{"compound": "Cu₇LaO₁₂", "space_group": "Im-3", "method": "PBEsol", "volume of the conventional unit cell [Å³]": 386.0, "number of atoms in the cell": 40}